Cs3NbF6 [P-1] by r²SCAN => net moment 2.0 μB/formula unit
NiMoO3 [Cmcm] by r²SCAN => net moment 0.00 μB/formula unit
Ti6Ge [Cmcm] by r²SCAN => net moment 0.12 μB/formula unit
NbWSeS3 [Pm] by r2SCAN+D4 => net moment 0.00 μB/formula unit
K3Mo2F9 [R3m] by GGA-PBE => net moment 0.00 μB/formula unit
Tl2VCl3F3 [Fmm2] by GGA-PBEsol (remark: another spin order may be lower) => net moment 1.00 μB/formula unit
TeS2O8 [C2/c] by r2SCAN+rVV10 => net moment 0.00 μB/formula unit
Cu2WSe4 [I-42m] by vdW-DF-cx => net moment 0.00 μB/formula unit
Tl2Ag5O6 [P-31m] by r²SCAN (remark: the magnetic order is undecided) => net moment 0.00 μB/formula unit
MnPd4 [I4/m] by GGA-PBEsol (remark: not the ground state) => net moment 4.80 μB/formula unit
Cu3Ga4Al [P4/mmm] by r2SCAN+rVV10 => net moment 0.00 μB/formula unit
ZnCo3Ge2 [P6/mmm] by r²SCAN (remark: other calculations of this phase find no net moment) => net moment 2.20 μB/formula unit
Ta2Os [I4/mcm] by r²SCAN => net moment 0.00 μB/formula unit
Rb3Sc2AlF12 [P31] by r²SCAN => net moment 0.00 μB/formula unit
Sr2CrTaO6 [P4/mbm] by r2SCANh (remark: not the ground state) => net moment 3.0 μB/formula unit
LiCoSe2 [P-3m1] by r2SCAN+rVV10 => net moment 0.00 μB/formula unit
EuIn2Al2 [Imm2] by GGA-PBEsol (remark: another spin order may be lower) => net moment 6.98 μB/formula unit
Rb2PbBr6 [I4/m] by r²SCAN => net moment 0.00 μB/formula unit
B2 NdMg by GGA-PBE (remark: 4f moments left out) => net moment 0.00 μB/formula unit
YZrFe10 [Pmmm] by r²SCAN => net moment 23.44 μB/formula unit
Ba2OsBiO6 [R-3] by HSE (remark: not the ground state) => net moment 3.0 μB/formula unit
YMgAl [P-62m] by LDA => net moment 0.00 μB/formula unit
NaAmSe2 [R-3m] by r2SCAN+rVV10 => net moment 6.0 μB/formula unit
orthorhombic KGdF4 by r²SCAN (remark: the magnetic order is undecided) => net moment 7.00 μB/formula unit
AlVO4 (aluminum vanadate) [P-1] by HSE => net moment 0.00 μB/formula unit
NiAs-type CrSb [P63/mmc] by WC (remark: other calculations of this phase find no net moment) => net moment 2.74 μB/formula unit
Ca2MgFe(CO3)4 [P-1] by r2SCAN+U => net moment 4.0 μB/formula unit
CuFeSc2O5 [Pna21] by r2SCAN+U (remark: the magnetic order is undecided) => net moment 0.00 μB/formula unit
ThCo [I41/amd] by r²SCAN => net moment 0.00 μB/formula unit
Sr2ScSn2 [Cmmm] by GGA-PBE => net moment 0.00 μB/formula unit
Cs2NpI2Br4 [I4/mmm] by r2SCAN+U => net moment 0.00 μB/formula unit
PrCuAl3 [I4mm] by GGA-PBEsol (remark: other calculations of this phase find no net moment) => net moment 2.12 μB/formula unit